Simulation summary

crystal & symmetry & case & theory & remark & result \\
\hline
germanium nitride & I-43d & - & r²SCAN & - & strongest infrared line 710 cm-1; strongest infrared line's intensity 6408 km/mol; total infrared intensity 7405 km/mol; highest polar longitudinal frequency 884 cm-1 \\
Y2Cr2C3 & C2/m & - & r²SCAN & - & resistivity times mean free path along worst axis 53.6 ×10⁻¹⁶ Ω m² \\
C16H20AuN4NaO4S6 & P-1 & - & r2SCAN+rVV10 & - & elastic constant (C44) 9.4 GPa; elastic constant (C55) 5.1 GPa; elastic constant (C66) 11.0 GPa; elastic constant (C14) -1.5 GPa; elastic constant (C15) 0.5 GPa; elastic constant (C16) -1.7 GPa \\
ordered PbZr0.75Ti0.25O3 & I4mm & point defect Va_Ti^×, under titanium-rich conditions & r²SCAN & Another defect let the crystal relax to a form that is 3 meV per atom lower, so the crystal is unstable at 0 K & formation energy 12.54 eV \\
Sr2CaAmO6 & P21/c & - & r²SCAN & - & field gradient Vzz (Sr) -4.91 ×10²¹ V/m²; field gradient's asymmetry (Sr) 0.51; quadrupole coupling size (Sr) 36.2 MHz; highest NQR line (Sr) 5.90 MHz; field gradient Vzz (Ca) -0.81 ×10²¹ V/m²; field gradient's asymmetry (Ca) 0.82 \\
YGe2NbO8 & I-4 & - & CAM-B3LYP & - & volume 10.6 Å³ per atom \\
NbRhGe & Pnma & - & HSE06 + spin-orbit coupling & - & undoped Seebeck coefficient (300 K) 15 μV/K; undoped Seebeck coefficient (600 K) 15 μV/K; undoped Seebeck coefficient (900 K) 14 μV/K \\
I41/amd Sn(110) on Pm-3m TbMg(110), fit 2 & - & - & r2SCAN+rVV10 & - & work of separation 2.19 J/m²; shortest distance across 2.92 Å; contact potential 0.845 eV \\